First-principles data

According to PBEsol, hexagonal Zr4O2SbS [P-6m2, hexagonal] has a formation energy of -1.77 eV/atom.

According to r²SCAN+rVV10, monoclinic C11H16O2 [P2_1, monoclinic] has a formation energy of -0.20 eV/atom.